Al(SO4)F in C2/c was studied in r2SCAN, where its CV at 50 K equals 10.5 J/(mol K), its CV at 100 K equals 35.7 J/(mol K), its CV at 200 K equals 79.8 J/(mol K), its CV at 298 K equals 108.5 J/(mol K), its CV at 600 K equals 147.7 J/(mol K) and its CV at 1000 K equals 163.8 J/(mol K).
GaSr2SbSe5 in Cmc21 was studied in r2SCAN+rVV10, where its CV at 50 K equals 97.2 J/(mol K), its CV at 100 K equals 170.1 J/(mol K), its CV at 200 K equals 207.9 J/(mol K), its CV at 298 K equals 216.9 J/(mol K), its CV at 600 K equals 222.3 J/(mol K) and its CV at 1000 K equals 224.1 J/(mol K).
Within r2SCAN+rVV10, copper tetracyanonickelate (CuNi(CN)4) in Cmcm is found to have a CV at 50 K of 39 J/(mol K), a CV at 100 K of 81 J/(mol K), a CV at 200 K of 144 J/(mol K), a CV at 298 K of 175 J/(mol K), a CV at 600 K of 209 J/(mol K) and a CV at 1000 K of 227 J/(mol K).
Within r2SCAN+rVV10, ScBi3S6 in R-3 is found to have a CV at 50 K of 85 J/(mol K), a CV at 100 K of 159 J/(mol K), a CV at 200 K of 217 J/(mol K), a CV at 298 K of 233 J/(mol K), a CV at 600 K of 245 J/(mol K) and a CV at 1000 K of 248 J/(mol K).
BeHfSi in P63/mmc was studied in r2SCAN, where its CV at 50 K equals 10.2 J/(mol K), its CV at 100 K equals 25.8 J/(mol K), its CV at 200 K equals 46.8 J/(mol K), its CV at 298 K equals 57.9 J/(mol K), its CV at 600 K equals 69.3 J/(mol K) and its CV at 1000 K equals 72.9 J/(mol K).
Within r2SCAN, BiYCa2O6 in R3 is found to have a CV at 50 K of 28 J/(mol K), a CV at 100 K of 86 J/(mol K), a CV at 200 K of 167 J/(mol K), a CV at 298 K of 203 J/(mol K), a CV at 600 K of 236 J/(mol K) and a CV at 1000 K of 244 J/(mol K).
Within r2SCAN+rVV10, SnIn4CaS8 in R3m is found to have a CV at 50 K of 108 J/(mol K), a CV at 100 K of 214 J/(mol K), a CV at 200 K of 301 J/(mol K), a CV at 298 K of 325 J/(mol K), a CV at 600 K of 343 J/(mol K) and a CV at 1000 K of 347 J/(mol K).
PbBiVO5 in P-1 was studied in r2SCAN, where its CV at 50 K equals 51.2 J/(mol K), its CV at 100 K equals 91.2 J/(mol K), its CV at 200 K equals 136.0 J/(mol K), its CV at 298 K equals 159.2 J/(mol K), its CV at 600 K equals 185.6 J/(mol K) and its CV at 1000 K equals 194.4 J/(mol K).
Within r2SCAN+rVV10, In4Te3 in Pnnm is found to have a CV at 50 K of 104.3 J/(mol K), a CV at 100 K of 148.4 J/(mol K), a CV at 200 K of 167.3 J/(mol K), a CV at 298 K of 170.8 J/(mol K), a CV at 600 K of 173.6 J/(mol K) and a CV at 1000 K of 174.3 J/(mol K).
Within r2SCAN, MgLi2Si in P-43m is found to have a CV at 50 K of 10.8 J/(mol K), a CV at 100 K of 39.6 J/(mol K), a CV at 200 K of 74.0 J/(mol K), a CV at 298 K of 86.4 J/(mol K), a CV at 600 K of 96.4 J/(mol K) and a CV at 1000 K of 98.4 J/(mol K).
beta-cadmium uranate (CdUO4) was studied in r2SCAN, where its CV at 50 K equals 27.0 J/(mol K), its CV at 100 K equals 61.2 J/(mol K), its CV at 200 K equals 102.6 J/(mol K), its CV at 298 K equals 122.4 J/(mol K), its CV at 600 K equals 141.6 J/(mol K) and its CV at 1000 K equals 146.4 J/(mol K).
Within r2SCAN, CrLiS2 in P-3m1 is found to have a CV at 50 K of 8.8 J/(mol K), a CV at 100 K of 38.8 J/(mol K), a CV at 200 K of 75.2 J/(mol K), a CV at 298 K of 87.6 J/(mol K), a CV at 600 K of 96.4 J/(mol K) and a CV at 1000 K of 98.4 J/(mol K).
zinc arsenate (Zn3(AsO4)2) in P21/c was studied in r2SCAN, where its CV at 50 K equals 44 J/(mol K), its CV at 100 K equals 110 J/(mol K), its CV at 200 K equals 195 J/(mol K), its CV at 298 K equals 240 J/(mol K), its CV at 600 K equals 296 J/(mol K) and its CV at 1000 K equals 313 J/(mol K).
Within r2SCAN+rVV10, RbDy2Cl7 in Pnma is found to have a CV at 50 K of 91 J/(mol K), a CV at 100 K of 168 J/(mol K), a CV at 200 K of 222 J/(mol K), a CV at 298 K of 236 J/(mol K), a CV at 600 K of 246 J/(mol K) and a CV at 1000 K of 248 J/(mol K).
Within r2SCAN, Rb2CrO4 in Pnma is found to have a CV at 50 K of 58.8 J/(mol K), a CV at 100 K of 91.0 J/(mol K), a CV at 200 K of 120.4 J/(mol K), a CV at 298 K of 137.2 J/(mol K), a CV at 600 K of 160.3 J/(mol K) and a CV at 1000 K of 168.7 J/(mol K).
Within r2SCAN, AuLaO3 in Pbcm is found to have a CV at 50 K of 23.0 J/(mol K), a CV at 100 K of 50.0 J/(mol K), a CV at 200 K of 83.5 J/(mol K), a CV at 298 K of 100.5 J/(mol K), a CV at 600 K of 117.5 J/(mol K) and a CV at 1000 K of 122.0 J/(mol K).
Within r2SCAN, Zn4KAsP2 in R-3m is found to have a CV at 50 K of 72.0 J/(mol K), a CV at 100 K of 130.4 J/(mol K), a CV at 200 K of 173.6 J/(mol K), a CV at 298 K of 187.2 J/(mol K), a CV at 600 K of 196.0 J/(mol K) and a CV at 1000 K of 198.4 J/(mol K).
Within r2SCAN+rVV10, ZnSr2SbP in P21/m is found to have a CV at 50 K of 52.5 J/(mol K), a CV at 100 K of 90.0 J/(mol K), a CV at 200 K of 112.5 J/(mol K), a CV at 298 K of 119.0 J/(mol K), a CV at 600 K of 123.0 J/(mol K) and a CV at 1000 K of 124.0 J/(mol K).
K3U2ZrO9 in P3m1 was studied in r2SCAN+U, where its CV at 50 K equals 69 J/(mol K), its CV at 100 K equals 176 J/(mol K), its CV at 200 K equals 279 J/(mol K), its CV at 298 K equals 320 J/(mol K), its CV at 600 K equals 357 J/(mol K) and its CV at 1000 K equals 368 J/(mol K).
cobalt distannide (CoSn2) in I4/mcm was studied in r2SCAN, where its CV at 50 K equals 28.2 J/(mol K), its CV at 100 K equals 55.5 J/(mol K), its CV at 200 K equals 69.0 J/(mol K), its CV at 298 K equals 72.3 J/(mol K), its CV at 600 K equals 74.1 J/(mol K) and its CV at 1000 K equals 74.7 J/(mol K).
α-yttrium fluorosulfide (YSF) was studied in r2SCAN, where its CV at 50 K equals 10.2 J/(mol K), its CV at 100 K equals 34.2 J/(mol K), its CV at 200 K equals 59.1 J/(mol K), its CV at 298 K equals 66.9 J/(mol K), its CV at 600 K equals 72.6 J/(mol K) and its CV at 1000 K equals 74.1 J/(mol K).
Within r2SCAN, Y4N2SeS2 in C2/m is found to have a CV at 50 K of 43.2 J/(mol K), a CV at 100 K of 109.8 J/(mol K), a CV at 200 K of 171.9 J/(mol K), a CV at 298 K of 195.3 J/(mol K), a CV at 600 K of 216.0 J/(mol K) and a CV at 1000 K of 221.4 J/(mol K).
dysprosium chloride (DyCl3) in Cmcm was studied in r2SCAN+rVV10, where its CV at 50 K equals 26.8 J/(mol K), its CV at 100 K equals 61.2 J/(mol K), its CV at 200 K equals 86.8 J/(mol K), its CV at 298 K equals 93.6 J/(mol K), its CV at 600 K equals 98.0 J/(mol K) and its CV at 1000 K equals 99.2 J/(mol K). When DyCl3 (C2/m) is measured, the heat capacity is 23.5 cal/(mol K) (298 K).
ordered In0.5Al0.5S in C2/m was studied in r2SCAN+rVV10, where its CV at 50 K equals 16.6 J/(mol K), its CV at 100 K equals 27.8 J/(mol K), its CV at 200 K equals 39.4 J/(mol K), its CV at 298 K equals 44.2 J/(mol K), its CV at 600 K equals 48.4 J/(mol K) and its CV at 1000 K equals 49.4 J/(mol K).